Computed values

Formula & Symmetry & Method & Remark & Result \\
\hline
VMn2Al3 & P4mm & r²SCAN & - & optical reflectivity R at 450 nm 52 %; optical reflectivity R at 550 nm 50 %; optical reflectivity R at 633 nm 49 %; optical reflectivity R at 650 nm 51 % \\
Ca2WO5 & Pna21 & r2SCAN+U & - & average volume per atom 12.7 Å³/atom \\
Ba2SmCu3O6 & P4/mmm & HSE06 & 4f levels left out & calculated energy gap 2.29 eV \\
Rb3As & P63/mmc & HSE06 & - & calculated energy gap 0.39 eV \\